Within r2SCAN shifted to the HSE06 gap, Cu2HgGeSe2S2 (space group Fmm2) is found to have a calculated absorption onset relative to the band gap of 0.03 eV, a photon energy at which the direct absorption coefficient reaches 10 μm⁻¹ of 1.78 eV, a linear absorption coefficient (direct transitions, 589 nm) of 16 per μm and an ideal solar conversion efficiency of a 0.5 micron thick PV cell without phonon-assisted absorption of 26.5 %.
monoclinic Rb₂Y₂PaS₆ (space group C2/m) was studied in r2SCAN+rVV10 shifted to the HSE06 gap, where its calculated absorption onset relative to the band gap equals 0.03 eV, its photon energy at which the direct absorption coefficient reaches 10 μm⁻¹ equals 2.20 eV, its linear absorption coefficient (direct transitions, 589 nm) equals 3.9 per μm and its ideal solar conversion efficiency of a 0.5 micron thick PV cell without phonon-assisted absorption equals 18.3 %.
Within r2SCAN+rVV10 shifted to the HSE06 gap, BaAgSbSe3 (space group P21/m) is found to have a calculated absorption onset relative to the band gap of 0.23 eV, a photon energy at which the direct absorption coefficient reaches 10 μm⁻¹ of 2.37 eV, a linear absorption coefficient (direct transitions, 589 nm) of 3.3 per μm and an ideal solar conversion efficiency of a 0.5 micron thick PV cell without phonon-assisted absorption of 24.2 %.
monoclinic Na₂AgPaSe₄ (space group P2/m) was studied in r2SCAN+rVV10 shifted to the HSE06 gap, where its calculated absorption onset relative to the band gap equals 0.21 eV, its photon energy at which the direct absorption coefficient reaches 10 μm⁻¹ equals 1.90 eV, its linear absorption coefficient (direct transitions, 589 nm) equals 17 per μm and its ideal solar conversion efficiency of a 0.5 micron thick PV cell without phonon-assisted absorption equals 28.3 %.